## intermetallic BaSr5In6 [Cmmm, orthorhombic]
r2SCAN meta-GGA results
interband ε2 (3 eV): 5.1
interband ε2 (5 eV): 4.3

## barium iridium copper nitride Ba2IrCuN [P4/mmm, tetragonal]
r2SCAN+rVV10 results
interband ε2 (3 eV): 9.1
interband ε2 (5 eV): 3.8

## intermetallic NiCu3 [Pmmn, orthorhombic]
r2SCAN meta-GGA results
interband ε2 (3 eV): 10
interband ε2 (5 eV): 5.8

## strontium gold arsenide Sr6Au5As [Immm, orthorhombic]
r2SCAN meta-GGA results
interband ε2 (0.5 eV): 60
interband ε2 (0.75 eV): 27
interband ε2 (1 eV): 14
interband ε2 (1.25 eV): 12
interband ε2 (1.5 eV): 11
interband ε2 (2 eV): 9.4

## CaBe2Ge2-type TbIr2Si2
r2SCAN meta-GGA results
interband ε2 (0.5 eV): 41
interband ε2 (0.75 eV): 32
interband ε2 (1 eV): 38
interband ε2 (1.25 eV): 27
interband ε2 (1.5 eV): 17
interband ε2 (2 eV): 16

## intermetallic Sr2MgIr3Sn4 [P-4m2, tetragonal]
r2SCAN meta-GGA results
interband ε2 (0.5 eV): 72
interband ε2 (0.75 eV): 52
interband ε2 (1 eV): 35
interband ε2 (1.25 eV): 21
interband ε2 (1.5 eV): 17
interband ε2 (2 eV): 11

## intermetallic ZrGa3 [I4/mmm, tetragonal]
r2SCAN meta-GGA results
interband ε2 (3 eV): 31
interband ε2 (5 eV): 11

## intermetallic Hf2ZrIn [P4/mmm, tetragonal]
r2SCAN meta-GGA results
interband ε2 (3 eV): 14
interband ε2 (5 eV): 6.8

## intermetallic Y2Mg2Ru [I4/mmm, tetragonal]
r2SCAN meta-GGA results
interband ε2 (3 eV): 9.4
interband ε2 (5 eV): 6.0

## intermetallic Ir2FeAl [P4/mmm, tetragonal]
r2SCAN meta-GGA results
interband ε2 (0.5 eV): 8.3
interband ε2 (0.75 eV): 14
interband ε2 (1 eV): 19
interband ε2 (1.25 eV): 20
interband ε2 (1.5 eV): 19
interband ε2 (2 eV): 20

## intermetallic Ti3Ag [P4/nmm, tetragonal]
r2SCAN meta-GGA results
interband ε2 (0.5 eV): 67
interband ε2 (0.75 eV): 42
interband ε2 (1 eV): 39
interband ε2 (1.25 eV): 39
interband ε2 (1.5 eV): 33
interband ε2 (2 eV): 21

## intermetallic NiSn2 [Fm-3m, cubic]
r2SCAN meta-GGA results
interband ε2 (3 eV): 14
interband ε2 (5 eV): 5.4

## intermetallic CaAg5 [F-43m, cubic]
r2SCAN meta-GGA results
interband ε2 (0.5 eV): 44
interband ε2 (0.75 eV): 47
interband ε2 (1 eV): 46
interband ε2 (1.25 eV): 25
interband ε2 (1.5 eV): 14
interband ε2 (2 eV): 7.2

## intermetallic Ta2Pt9Cu [P4/mmm, tetragonal]
r2SCAN meta-GGA results
interband ε2 (3 eV): 25
interband ε2 (5 eV): 8.1

## intermetallic Mg3Pd5Ag [P63/mcm, hexagonal]
r2SCAN meta-GGA results
interband ε2 (0.5 eV): 67
interband ε2 (0.75 eV): 30
interband ε2 (1 eV): 23
interband ε2 (1.25 eV): 19
interband ε2 (1.5 eV): 15
interband ε2 (2 eV): 13

## intermetallic In5Ga2Sn4 [P2/m, monoclinic]
r2SCAN meta-GGA results
interband ε2 (0.5 eV): 283
interband ε2 (0.75 eV): 157
interband ε2 (1 eV): 100
interband ε2 (1.25 eV): 59
interband ε2 (1.5 eV): 40
interband ε2 (2 eV): 20